formula, space group, functional, result
Pr₂PdTiO₇, "Imma, No. 74", DFT (PBEsol), conventional cell volume (44 atoms) 556.6 Å³
In₄BNP₄, "R3m, No. 160", PET-OMat-S (machine-learned potential), conventional cell volume (hexagonal axes) 635.7 Å³; number of atoms in the cell 30
LaPd₆Pb, "Fm3̄m, No. 225", DFT (r2SCAN), conventional cell volume 563.5 Å³; number of atoms in the cell 32
Pb₆S₃Se₂Te, "C2/m, No. 12", PET-MAD-S 1.6 (machine-learned potential), conventional cell volume 702.5 Å³; number of atoms in the cell 24; volume per atom 29.27 Å³
La₄N₂BrCl, "P6̄m2, No. 187", DFT (r2SCAN), conventional cell volume 181.8 Å³; number of formula units Z 1
NaCaBr3, Pm-3m, PET-MAD-S 1.6 (machine-learned potential), conventional cell volume 178.8 Å³; number of formula units Z 1; volume per atom 35.76 Å³
Cs₄Au₂SbP, "Amm2, No. 38", r2SCAN+rVV10+SOC, conventional cell volume 595.3 Å³; number of formula units Z 2
YAlO₃, "P2₁/m, No. 11", DFT-LDA, conventional cell volume 129.7 Å³; number of formula units Z 2
YScInGaN₄, "Pm, No. 6", DFT (r2SCAN), conventional cell volume (8 atoms) 118.7 Å³; volume per atom 14.84 Å³
TlBiO₂, "C2/c, No. 15", DFT (r2SCAN), conventional cell volume 350.9 Å³; number of formula units Z 4
Zr₃PdSi₃, "C2/m, No. 12", PET-OMAD-S (machine-learned potential), conventional cell volume 474.2 Å³; number of formula units Z 4
Ta₂SiGe, "Pmm2, No. 25", DFT (r2SCAN), conventional cell volume (4 atoms) 65.28 Å³
Na₆O₂BrCl, "Fm3̄m, No. 225", PET-MAD-S 1.6 (machine-learned potential), conventional cell volume 728.5 Å³; number of formula units Z 4
Y₈RuCu₂, "C2/m, No. 12", DFT (r2SCAN), conventional cell volume 567.4 Å³; number of atoms in the cell 22
Li6MnBr8, Fm-3m, r2SCAN+U, conventional cell volume (60 atoms) 1330 Å³
PdSi2, Pnnm, DFT (PBEsol), conventional cell volume 93.26 Å³; number of formula units Z 2
MgRuAgIn, "P4̄2m, No. 111", DFT (r2SCAN), conventional cell volume (Z = 4) 271.0 Å³
Ag₃Au₃TaNbS₈, "C222, No. 21", DFT (PBEsol), conventional cell volume (Z = 2) 820.5 Å³
VIrGa, I4mm, r2SCAN+rVV10, conventional cell volume (Z = 2) 81.80 Å³; volume per atom 13.63 Å³
zinc-blende GaP, -, revPBE, conventional cell volume 173.5 Å³; number of formula units Z 4
BaAuSn, "P6̄m2, No. 187", SevenNet-0 (machine-learned potential), conventional cell volume 97.95 Å³; number of formula units Z 1
CaAuAl, "Pnma, No. 62", DFT (r2SCAN), conventional cell volume 254.3 Å³; number of atoms in the cell 12
RuCu₃Al₄, "Cmmm, No. 65", DFT (r2SCAN), conventional cell volume 207.7 Å³; number of atoms in the cell 16
ScTiBe₂Si₂, "P3̄m1, No. 164", DFT (r2SCAN), conventional cell volume (Z = 1) 82.56 Å³
ZrTiO₄, "Cmmm, No. 65", PET-OMat-S (machine-learned potential), conventional cell volume (12 atoms) 142.5 Å³; volume per atom 11.88 Å³
BaSb₂Se₄, "P2₁/c, No. 14", DFT (r2SCAN), conventional cell volume 1713 Å³; number of atoms in the cell 56; volume per atom 30.59 Å³
ThPdIn, "P6̄2m, No. 189", DFT (r2SCAN), conventional cell volume (Z = 3) 210.0 Å³
Co₄GeSi₃, "R3, No. 146", DFT (r2SCAN), conventional cell volume (hexagonal axes) 263.1 Å³; number of atoms in the cell 24; volume per atom 10.96 Å³
ScInS2, R-3m, SCAN+rVV10, conventional cell volume (hexagonal axes) 269.5 Å³; number of atoms in the cell 12; volume per atom 22.46 Å³
calcite-type GaBO₃, "R3̄c, No. 167", revPBE, "conventional cell volume (hexagonal axes, 30 atoms) 273.0 Å³"
Ir4Zn3Sn, I4/mmm, DFT (PBEsol), conventional cell volume 227.9 Å³; number of atoms in the cell 16; volume per atom 14.24 Å³
SbAu₃, "Pmmn, No. 59", hybrid DFT (HSE06), conventional cell volume (8 atoms) 158.3 Å³